r²SCAN with HSE06 band edges run on Ge5Si11 in Cm, point defect N_Ge, Wyckoff 2a (0.53, 0, 0.61), at the chemical potential limit that most favors the defect finished: formation energy with the Fermi level at midgap = 3.68 eV
r²SCAN+rVV10 with HSE06 band edges run on MgCdTe2 in R3m, point defect Vac_Mg, at the chemical potential limit most favorable to the defect finished: formation energy with the Fermi level at midgap = 1.38 eV
r²SCAN with HSE06 band edges run on defect chalcopyrite HgAl2Se4 in I-4, interstitial Se, in the growth that favours it most finished: formation energy with the Fermi level at midgap = 1.91 eV
r²SCAN with HSE06 band edges run on Y4C7 in P21/c, point defect Vac_Y, 4e position (0.05, 0.16, 0.16), grown under conditions most conducive to this defect (remark: further charges may be stable) finished: formation energy with the Fermi level at midgap = 5.46 eV